Computed values

According to r2SCAN with HSE06 band edges, a Zr2Si/Si (110) Schottky junction, with S segregated at the interface (remark: this method failed its lab check) has an n-type Schottky barrier of 0.34 eV and a p-type Schottky barrier of 0.78 eV.

At the r2SCAN with HSE06 band edges level, a PdCoO2/Ge (001) Schottky junction (remark: this method failed a lab check: a barrier's change between two nitrides or other such compounds on Si or Ge) shows an n-type Schottky barrier of 0.454 eV and a p-type Schottky barrier of 0.198 eV.

According to r2SCAN with HSE06 band edges, a GdSi/Si (001) Schottky junction, with Y segregated at the interface (remark: this method failed its lab check; 4f levels left out) has an n-type Schottky barrier of 0.33 eV and a p-type Schottky barrier of 0.79 eV.

According to r2SCAN+rVV10 with HSE06 band edges, I4/mcm Fe2B(101) on F-43m LiZnN(110) (remark: this method failed a lab check: a barrier's change between two metals on one substrate) has an n-type Schottky barrier of 0.421 eV and a p-type Schottky barrier of 1.48 eV.

At the r2SCAN+rVV10 with HSE06 band edges level, the TbAs (100)/V2Se9 (110) contact (remark: this method failed a lab check: a barrier's change between two metals on one substrate; 4f levels left out) shows an n-type Schottky barrier of 0.97 eV and a p-type Schottky barrier of 0.56 eV.

According to r2SCAN+rVV10 with HSE06 band edges, the W2C (010)/Ca3PN (110) contact (remark: this method failed a lab check: a barrier's change between two metals on one substrate) has an n-type Schottky barrier of 0.290 eV and a p-type Schottky barrier of 1.33 eV.

According to r2SCAN+rVV10 with HSE06 band edges, WS2 monolayer/ZrN (100) (remark: this method failed a lab check: a barrier's change between two contacts, against spectra) has an n-type Schottky barrier of 0.214 eV and a p-type Schottky barrier of 1.85 eV.

At the r2SCAN+rVV10 with HSE06 band edges level, Fm-3m Ag(100) on Fm-3m NaBr(100) (remark: this method failed a lab check: a barrier's change between two metals on one substrate) shows an n-type Schottky barrier of 1.93 eV and a p-type Schottky barrier of 3.40 eV.

At the r2SCAN+rVV10 with HSE06 band edges level, the Zr (10-11)/SnSe (100) [Pnma] contact (remark: this method failed a lab check: a barrier's change between two metals on one substrate) shows an n-type Schottky barrier of 0.28 eV and a p-type Schottky barrier of 0.70 eV.

At the r2SCAN with hybrid band edges level, amorphous Al0.6La0.4O1.5 on GaN (remark: a learned potential made the glass; this method failed a lab check: barrier for electrons) shows a band offset CBM(Al0.6La0.4O1.5) − CBM(GaN) of 2.222 eV.

According to r2SCAN+rVV10 with HSE06 band edges, the Co2Si (101)/CdGeAs2 (110) contact (remark: this method failed a lab check: a barrier's change between two metals on one substrate) has an n-type Schottky barrier of 0.13 eV and a p-type Schottky barrier of 0.32 eV.

At the r2SCAN with hybrid band edges level, amorphous Si0.5Ti0.5O1.71N0.19 on 4H-SiC (remark: a learned potential made the glass; this method failed a lab check: barrier for electrons) shows a band offset CBM(Si0.5Ti0.5O1.71N0.19) − CBM(4H-SiC) of 0.677 eV.

At the r2SCAN+rVV10 with HSE06 band edges level, the TiAlN2 (001) [rock salt (100)]/tetragonal BaTiO3 (100) contact (remark: this method failed a lab check: a barrier's change between two metals on one substrate) shows an n-type Schottky barrier of 0.66 eV and a p-type Schottky barrier of 2.62 eV.

At the r2SCAN+rVV10 with HSE06 band edges level, I4/mcm CuAl2(110) on I-42d SiO2(101) (remark: this method failed a lab check: a barrier's change between two metals on one substrate) shows an n-type Schottky barrier of 2.50 eV and a p-type Schottky barrier of 5.32 eV.

At the r2SCAN+rVV10 with HSE06 band edges level, the Zr3Si (110)/rhombohedral LaAlO3 (10-14) contact (remark: this method failed a lab check: a barrier's change between two metals on one substrate) shows an n-type Schottky barrier of 0.98 eV and a p-type Schottky barrier of 4.27 eV.

At the r2SCAN with HSE06 band edges level, a TaPt2/Ge (001) Schottky junction (remark: this method failed its lab check) shows an n-type Schottky barrier of 0.48 eV and a p-type Schottky barrier of 0.18 eV.

According to r2SCAN with HSE06 band edges, a Pt2Ge/InAlP2 (001) Schottky junction (remark: this method failed a lab check: a barrier's change between two contacts on one III–V crystal; this method failed a lab check: a barrier's change between two nitrides or other such compounds on Si or Ge) has an n-type Schottky barrier of 0.94 eV and a p-type Schottky barrier of 1.30 eV.

At the r2SCAN with HSE06 band edges level, a Bi/Si (111) Schottky junction shows an n-type Schottky barrier of 0.628 eV and a p-type Schottky barrier of 0.491 eV.

At the r2SCAN with HSE06 band edges level, YSi on InAlAs2(110) (remark: this method failed a lab check: a barrier's change between two contacts on one III–V crystal; this method failed a lab check: a barrier's change between two nitrides or other such compounds on Si or Ge) shows an n-type Schottky barrier of 0.30 eV and a p-type Schottky barrier of 1.06 eV.

According to r2SCAN with hybrid band edges, the B0.9Y0.1O1.5/InSb interface (remark: a learned potential made the glass; this method failed its lab check) has a band offset CBM(B0.9Y0.1O1.5) − CBM(InSb) of 4.911 eV and a band offset VBM(InSb) − VBM(B0.9Y0.1O1.5) of 4.281 eV.

At the r2SCAN+rVV10 with HSE06 band edges level, the Fe4N (100)/ZnSiAs2 (100) contact, lattice match 2 (remark: this method failed a lab check: a barrier's change between two metals on one substrate) shows an n-type Schottky barrier of 1.36 eV and a p-type Schottky barrier of 0.333 eV.

According to r2SCAN+rVV10 with HSE06 band edges, P21/m TaSe3(10-2) on I-42d ZnSnP2(110) (remark: this method failed a lab check: a barrier's change between two metals on one substrate) has an n-type Schottky barrier of 1.36 eV and a p-type Schottky barrier of 0.36 eV.

At the r2SCAN+rVV10 with HSE06 band edges level, P-3m1 PtSe2(0001) on R-3m AgScO2(01-12) (remark: this method failed a lab check: a barrier's change between two metals on one substrate) shows an n-type Schottky barrier of 2.19 eV and a p-type Schottky barrier of 1.33 eV.

According to r2SCAN with HSE06 band edges, Cr3Si on Ge(111) has an n-type Schottky barrier of 0.598 eV and a p-type Schottky barrier of 0.0542 eV.

At the r2SCAN with HSE06 band edges level, a RhSi/AlGaAs2 (110) Schottky junction (remark: this method failed a lab check: a barrier's change between two contacts on one III–V crystal; this method failed a lab check: a barrier's change between two nitrides or other such compounds on Si or Ge) shows an n-type Schottky barrier of 0.95 eV and a p-type Schottky barrier of 0.79 eV.

At the r2SCAN with HSE06 band edges level, Pd5B2 on c-BN(110) (remark: this method failed its lab check) shows an n-type Schottky barrier of 2.50 eV and a p-type Schottky barrier of 3.28 eV.

According to r2SCAN+rVV10 with HSE06 band edges, the SrSn (010)/AlN (10-10) contact (remark: this method failed a lab check: a barrier's change between two metals on one substrate) has an n-type Schottky barrier of 2.51 eV and a p-type Schottky barrier of 3.13 eV.

According to r2SCAN+rVV10 with HSE06 band edges, Pm-3m CoGa(110) on P21/c NdS2(010) (remark: this method failed a lab check: a barrier's change between two metals on one substrate; 4f levels left out) has an n-type Schottky barrier of -0.121 eV and a p-type Schottky barrier of 1.14 eV.

At the r2SCAN meta-GGA level, NiSi(001)/Si(001) junction with Co replacing Ni at the interface (at a coverage of 1.12 × 10¹⁴ atoms cm⁻²) (remark: an idealized interface; this method failed its lab check) shows an electron Schottky barrier height of 0.64 eV and a p-type Schottky barrier height of 0.14 eV.

At the r2SCAN with HSE06 band edges level, a ScRe2/6H-SiC (0001) Schottky junction (remark: this method failed its lab check) shows an n-type Schottky barrier of 0.63 eV and a p-type Schottky barrier of 2.28 eV.

At the r2SCAN+rVV10 with HSE06 band edges level, the Ba3SnO (110)/Lu2Si2O7 (110) contact (remark: this method failed a lab check: a barrier's change between two metals on one substrate) shows an n-type Schottky barrier of 0.887 eV and a p-type Schottky barrier of 5.84 eV.

At the r2SCAN+rVV10 with HSE06 band edges level, the MgAu (110)/MnO (100) contact (remark: this method failed a lab check: a barrier's change between two metals on one substrate) shows an n-type Schottky barrier of 1.22 eV and a p-type Schottky barrier of 1.79 eV.